{"compound": "In2GaAlN4", "space_group": "I-4", "method": "r2SCAN", "conventional cell volume [Å³]": 208.2, "number of formula units Z": 2}
{"compound": "NaBaAgSnS4", "space_group": "I-4", "method": "r²SCAN+D3(BJ)", "conventional cell volume (Z = 2) [Å³]": 405.6, "volume per atom [Å³]": 25.35}
{"compound": "cubic CaZrO3", "space_group": "Pm-3m", "method": "HSE06", "conventional cell volume (5 atoms) [Å³]": 69.04}
{"compound": "MnFe2Al", "space_group": "I4/mmm", "method": "PBEsol", "conventional cell volume (8 atoms) [Å³]": 87.62, "volume per atom [Å³]": 10.95}
{"compound": "ScNbCo2Sb2", "space_group": "R3m", "method": "MACE-MPA-0 (machine-learned potential)", "conventional cell volume (hexagonal axes, Z = 3) [Å³]": 325.4}
{"compound": "ZnScGaO4", "space_group": "R3m", "method": "HSE06", "conventional cell volume (hexagonal axes, 21 atoms) [Å³]": 237.1}
{"compound": "TiZnRhGa", "space_group": "I-4m2", "method": "PET-OMAD-S (machine-learned potential)", "conventional cell volume (8 atoms) [Å³]": 112.6, "volume per atom [Å³]": 14.07}
{"compound": "Fe14GaAl", "space_group": "Cmmm", "method": "r2SCAN", "conventional cell volume [Å³]": 381.4, "number of formula units Z": 2, "volume per atom [Å³]": 11.92}
{"compound": "Cs3Cl2Br", "space_group": "P-3m1", "method": "optB88-vdW", "conventional cell volume [Å³]": 223.0, "number of atoms in the cell": 6}
{"compound": "MoO3", "space_group": "Cmcm", "method": "LDA", "conventional cell volume (Z = 4) [Å³]": 190.8, "volume per atom [Å³]": 11.92}
{"compound": "rock-salt TiN", "space_group": "Fm-3m", "method": "r2SCAN", "conventional cell volume (8 atoms) [Å³]": 75.84}
{"compound": "MgHgSe2", "space_group": "Pmn21", "method": "mBEEF", "conventional cell volume [Å³]": 222.2, "number of formula units Z": 2}
{"compound": "HfIr3", "space_group": "P63/mmc", "method": "r2SCAN", "conventional cell volume (Z = 4) [Å³]": 245.6}
{"compound": "BaCa3Pd", "space_group": "Pm-3m", "method": "r2SCAN", "conventional cell volume (Z = 1) [Å³]": 194.7}
{"compound": "Hf4PtCo", "space_group": "P4/mmm", "method": "HSE06", "conventional cell volume [Å³]": 114.1, "number of formula units Z": 1}
{"compound": "CaCo2Ga2", "space_group": "Fddd", "method": "r2SCAN", "conventional cell volume (40 atoms) [Å³]": 679.0}
{"compound": "PbTiO4", "space_group": "P4/nbm", "method": "r²SCAN+rVV10", "conventional cell volume (12 atoms) [Å³]": 130.1, "volume per atom [Å³]": 10.84}
{"compound": "CaTi2SnO6", "space_group": "Pmc21", "method": "r²SCAN+rVV10", "conventional cell volume [Å³]": 235.8, "number of formula units Z": 2}
{"compound": "TiNbCo5Ni", "space_group": "Pmm2", "method": "PBEsol", "conventional cell volume (8 atoms) [Å³]": 90.82, "volume per atom [Å³]": 11.35}
{"compound": "Pb3Zn4S7", "space_group": "Cm", "method": "PBEsol", "conventional cell volume [Å³]": 680.2, "number of atoms in the cell": 28, "volume per atom [Å³]": 24.29}
{"compound": "ordered Si0.75Ge0.25O2", "space_group": "P3", "method": "MACE-MPA-0 (machine-learned potential)", "conventional cell volume (12 atoms) [Å³]": 201.1}
{"compound": "In2Ti3Se6", "space_group": "P-1", "method": "r2SCAN", "conventional cell volume [Å³]": 267.5, "number of formula units Z": 1, "volume per atom [Å³]": 24.32}
{"compound": "Ca2H3AsO6", "space_group": "P-62m", "method": "PBEsol", "conventional cell volume [Å³]": 128.3, "number of atoms in the cell": 12}
{"compound": "NiGe", "space_group": "I41/amd", "method": "HSE06", "conventional cell volume [Å³]": 101.3, "number of formula units Z": 4, "volume per atom [Å³]": 12.66}